First-principles data

compound  symmetry  system  functional  remark  result
La$_{2}$Se$_{2}$S  Cmc2$_{1}$, orthorhombic  -  r2SCAN+rVV10  -  electric field gradient V$_{zz}$ at S -1.71 ×10²¹ V/m²; electric field gradient asymmetry η at the sulfur nucleus 0.45; S quadrupolar coupling magnitude 2.87 MHz; highest-frequency S NQR line 1.48 MHz
Ni$_{6}$SbTe$_{2}$  I4mm, tetragonal  -  DFT (r2SCAN)  -  ε$_{2}$ at 3 eV excluding the intraband (Drude) term 8.2; ε$_{2}$ at 5 eV excluding the intraband (Drude) term 7.9
InGa$_{3}$Al$_{2}$As$_{6}$  Pmm2, orthorhombic  on the lattice of InGa3Al2P6  DFT (r2SCAN)  -  theoretical bandgap energy 1.32 eV
Au$_{2}$Al$_{2}$Bi  I4/mmm, tetragonal  -  DFT (r2SCAN)  -  ε$_{2}$ at 0.5 eV excluding the intraband (Drude) term 60; ε$_{2}$ at 0.75 eV excluding the intraband (Drude) term 73; ε$_{2}$ at 1 eV excluding the intraband (Drude) term 63; ε$_{2}$ at 1.25 eV excluding the intraband (Drude) term 43; ε$_{2}$ at 1.5 eV excluding the intraband (Drude) term 32; ε$_{2}$ at 2 eV excluding the intraband (Drude) term 20
CaZnSSe  Pmm2, orthorhombic  -  DFT (r2SCAN)  -  lowest optical phonon frequency at Γ (imaginary shown as negative) 64.29 cm^-1
Pd$_{5}$In$_{2}$Sn  I4/mmm, tetragonal  -  DFT (r2SCAN)  -  unscreened Drude plasma energy 6.32 eV; minimum Drude plasma frequency over polarization directions 5.86 eV; lowest volume plasmon energy E$_{p}$ 11.70 eV; LSPR quality factor −ε′/ε″ (λ = 633 nm) 0.70; opaque-surface solar absorptance α$_{sol}$ 33 %; fraction of daylight transmitted by a 10-nm-thick film 44 %
Cd4ZnS4Se  R3m  +3.6% biaxial strain in the (0001) plane  rev-vdW-DF2  -  V/N 26.5 Å³/atom
PdSi (011)/BaSiO$_{3}$ (001) interface  -  -  r2SCAN+rVV10  this method failed a lab check: work of separation  work of separation 1.23 J/m²
SrZnMnSe$_{3}$  Cmcm, orthorhombic  -  r2SCAN shifted to the HSE06 gap  -  long-wavelength index of refraction 2.46; high-frequency relative permittivity 6.04; RI at 589 nm 2.60; long-wavelength birefringence 0.042; birefringence Δn at 589 nm 0.057; threshold energy for direct absorption of 1 per micrometer 3.20 eV
Gd(NO$_{3}$)$_{3}$·6H$_{2}$O  P-1, triclinic  -  r2SCAN+rVV10  -  N 2p orbital occupancy per atom 1.8; occupied N 2p band centre relative to the VBM -7.61 eV; H 1s orbital occupancy per atom 0.4; occupied H 1s band centre relative to the VBM -6.63 eV; Gd 5d orbital occupancy per atom 1.1; occupied Gd 5d band centre relative to the VBM -3.61 eV
C$_{7}$H$_{5}$NO$_{3}$S  P2$_{1}$/c, monoclinic  -  r2SCAN+rVV10  -  formation energy per atom -0.30 eV/atom
LiCd$_{2}$GaS$_{4}$  I-42m, tetragonal  -  WC  -  direction-averaged hole mass m$_{h}$ (harmonic mean) 0.456 m_0
wurtz-kesterite Ag$_{2}$ZnSiS$_{4}$  -  -  DFT (r2SCAN)  -  maximum Pockels coefficient r$_{max}$ 2.83 pm/V; max. electro-optic FOM (n³r) 41.3 pm/V; largest electro-optic n³r normalised to the permittivity along the field 4.79 pm/V
TlHgGaCl4  C2/m  -  r2SCAN+rVV10  -  average Bader volume per Tl atom 31.7 Å³; average Bader volume per Hg atom 41.1 Å³; average Bader volume per Ga atom 10.9 Å³; average Bader volume per Cl atom 33.6 Å³
ScMn$_{2}$Ge$_{4}$  I4/mmm, tetragonal  -  PBEsol+DMFT  -  maximum PM-phase persistent d-shell moment 3.006 μ_B; largest instantaneous d-shell magnetic moment 3.284 μ_B
Sr3BiRhO6  R-3c  -  hybrid DFT (HSE06)  -  theoretical bandgap energy 3.04 eV
Y2Fe3Al  R-3m  -  DFT (r2SCAN)  -  elastic shear modulus 55.9 GPa; E 137 GPa; Poisson's ratio 0.23; density 5.89 g/cm3; bulk modulus under hydrostatic loading 84.2 GPa; elastic anisotropy (universal index) 0.10
Nb$_{4}$SnC$_{2}$P  P-6m2, hexagonal  (11-20) surface, 8.1 Å film  hybrid DFT (HSE06)  -  density of states within about 0.2 eV of the Fermi energy 0.451 states/eV per atom
EuPdIn  P-62m  -  DFT (r2SCAN)  -  formation energy per atom -0.77 eV/atom
YAuTe$_{2}$  Cm, monoclinic  -  r2SCAN+rVV10 and r2SCAN  -  max. longitudinal piezo coefficient e 0.92 C/m²; hydrostatic piezoelectric strain coefficient (magnitude) 20.2 pC/N; maximum thickness-mode electromechanical coupling coefficient k_t² 9.8 %
Ca2CoF7  Pnma  -  hybrid DFT (HSE06)  -  maximum absolute site-projected moment within Co spheres 3.18 μ_B; maximum absolute site-projected moment within F spheres 0.15 μ_B
Ca3Cu2Zn2As4  P-3m1  O on As's site, site 2d at 1/3 2/3 0.39, in the growth that favours it most  r2SCAN with HSE06 band edges  further charges may be stable  E$_{form}$ (E$_{F}$ at midgap) 2.17 eV
NbMoSe$_{4}$  P-3m1, trigonal  -  rev-vdW-DF2  -  density of states within about 0.4 eV of the Fermi energy 0.411 states/eV per atom
TiIr$_{4}$Zn$_{2}$Sn  P4/mmm, tetragonal  -  DFT (r2SCAN)  metallic, and in good metals electrons carry most of the heat  ratio of bulk to shear moduli (K/G) 3.32; longitudinal sound velocity v$_{L}$ 4.65 km/s; transverse elastic wave velocity v$_{t}$ 2.16 km/s; average sound velocity 2.43 km/s; θ$_{Debye}$ 296 K; lower limit of lattice thermal conductivity 0.83 W/m-K
V3CP  Cmcm  (130) surface, sites: 1  RPA, on RPBE's structures  -  hydrogen adsorption energy in the random phase approximation -0.66 eV
SrMgBi2  P4/nmm  -  r2SCAN+rVV10  -  volume-normalised absorption cross-section of a small spherical particle in water over 400–700 nm 8.8 μm²/μm³; volume-normalised absorption cross-section of a small spherical particle in water over 700–1350 nm 14 μm²/μm³
ZrAsO4  Cm  -  DFT (r2SCAN)  -  Zr 4d orbital occupancy per atom 1.7; occupied Zr 4d band centre relative to the VBM -3.22 eV; As 4s orbital occupancy per atom 0.9; occupied As 4s band centre relative to the VBM -7.24 eV; As 4p orbital occupancy per atom 1.4; occupied As 4p band centre relative to the VBM -4.06 eV
zinc silicon nitride (ZnSiN$_{2}$)  P3m1, trigonal  at 9 GPa  PET-MAD-S 1.6 (machine-learned potential)  -  V/N 10.0 Å³/atom
melilite-type Ho$_{2}$Be$_{2}$GeO$_{7}$  -  -  DFT (r2SCAN)  -  Ho 5d orbital occupancy per atom 1.1; occupied Ho 5d band centre relative to the VBM -2.28 eV; Ge 4s orbital occupancy per atom 0.5; occupied Ge 4s band centre relative to the VBM -7.14 eV; Ge 4p orbital occupancy per atom 1.0; occupied Ge 4p band centre relative to the VBM -4.31 eV
C36 Laves phase HfZn$_{2}$  -  (10-11) surface, Hf-terminated, with Hf and Zn beneath  DFT (r2SCAN)  -  vacuum work function 3.83 eV
Bi4Nb2O11  P-1  holes  HSE06 + spin-orbit coupling  The holes are so heavy that they may hop rather than move in bands, which the calculation assumes  max. power factor/τ (T = 300 K) 7.9 ×10¹⁰ W/(m K² s); max. power factor/τ (T = 600 K) 9.7 ×10¹⁰ W/(m K² s); max. power factor/τ (T = 900 K) 10 ×10¹⁰ W/(m K² s)
Hf$_{2}$ZrRh$_{3}$  P-3m1, trigonal  -  DFT (r2SCAN)  -  unscreened Drude plasma energy 4.53 eV; minimum Drude plasma frequency over polarization directions 4.32 eV; lowest volume plasmon energy E$_{p}$ 12.00 eV; LSPR quality factor −ε′/ε″ (λ = 633 nm) 0.39; opaque-surface solar absorptance α$_{sol}$ 39 %; fraction of daylight transmitted by a 10-nm-thick film 38 %